Calculations on a-Sn12Ge25Te63 with r²SCAN+rVV10 (remark: a learned potential made the glass) yield a dens. of 5.65 g cm⁻³.
Calculations on LaNiIrSn2 (P4/nmm) with r2SCAN yield a Fermi-level density of states of 0.43 per eV per atom.
With an optimally tuned hybrid with spin-orbit coupling, we obtain for Ba4Zr3O10 (I4/mmm) a computed VBM–CBM gap of 5.33 eV.
Calculations on a-Ge8Si34Se58 with r²SCAN+rVV10 (remark: a learned potential made the glass; this method failed its lab check; its conductivities tend to be low) yield a κ_AF(100 K) of 0.142 W/(m K), a κ_AF(150 K) of 0.156 W/(m K), a κ_AF(200 K) of 0.165 W/(m K), a κ_AF(250 K) of 0.170 W/(m K), a κ_AF(400 K) of 0.177 W/(m K) and a κ_AF(500 K) of 0.179 W/(m K).